First-principles data

BaAuIn5 (P4/mmm); r2SCAN; cell volume (Z = 1): 192.5 Å³
NaIO4 (P-1); PBE; unit cell volume (12 atoms): 260.2 Å³; volume per atom: 21.68 Å³
RbDyPdO₃ (Imm2); MACE-MPA-0 (machine-learned potential); conventional cell volume (12 atoms): 183.5 Å³
Pb₄GeSTe₄ (I4mm); PET-OMat-S (machine-learned potential); unit cell volume (Z = 2): 670.3 Å³; volume per atom: 33.52 Å³
Al₄As₃Sb (R3m); PBEsol; conventional cell volume (hexagonal axes): 586.8 Å³; number of formula units Z: 3
La3CoAl3Si2 (P-62m); r²SCAN+rVV10; cell volume: 192.9 Å³; number of atoms in the cell: 9
FeRhCu (P4/nmm); MACE-MPA-0 (machine-learned potential); volume of the unit cell (Z = 2): 77.99 Å³
Pd₅As (C2/m); r2SCAN; cell volume V (24 atoms): 362.6 Å³
Sr₃SiO₅ (P4/ncc); r²SCAN+rVV10; conventional cell volume: 510.8 Å³; number of atoms in the cell: 36
CuScBrI₃ (P1); r²SCAN+rVV10; unit cell volume: 217.8 Å³; number of formula units Z: 1; volume per atom: 36.29 Å³
K₂CuF₂Br₂ (C2/m); PBEsol+U; unit-cell volume (Z = 2): 303.8 Å³
Rb2IBrF2 (Cmcm); PET-MAD-S 1.6 (machine-learned potential); volume of the conventional unit cell: 680.6 Å³; number of atoms in the cell: 24
ReO3 (P6322); PBE; volume of the unit cell: 92.96 Å³; number of atoms in the cell: 8; volume per atom: 11.62 Å³
CsSnIBr2 (P4/mmm); PBE; volume of the conventional unit cell (Z = 1): 220.1 Å³
La7Y24GaO48 (R-3); HSE06; unit cell volume (hexagonal axes): 3689 Å³; number of atoms in the cell: 240; volume per atom: 15.37 Å³
Zn3SeTe2 (Imm2); r2SCAN; unit cell volume (Z = 2): 318.3 Å³
CaInBr₃ (Cmcm); r²SCAN+rVV10; conventional cell volume (20 atoms): 634.0 Å³; volume per atom: 31.70 Å³
Mg3Cu4Al2 (C2/m); r2SCAN; volume of the unit cell: 537.8 Å³; number of atoms in the cell: 36
ZrTi₃Ni₄Ge₄ (P4̄3m); LDA; conventional cell volume (12 atoms): 174.8 Å³; volume per atom: 14.57 Å³
MgMo2Si2 (P4/mbm); PBEsol; unit-cell volume: 143.8 Å³; number of formula units Z: 2; volume per atom: 14.38 Å³
U₂Co₃Al (P6₃/mmc); PBEsol; volume of the unit cell (Z = 2): 167.7 Å³
AlGaTe₅ (I4̄); HSE06; conventional cell volume (14 atoms): 456.1 Å³
BaScO2(OH) (Pmc21); r2SCAN; cell volume V (12 atoms): 151.9 Å³; volume per atom: 12.66 Å³
MnRu₂Co₃ (C2/m); PBEsol (remark: doubtful); volume of the unit cell: 135.7 Å³; number of formula units Z: 2; volume per atom: 11.31 Å³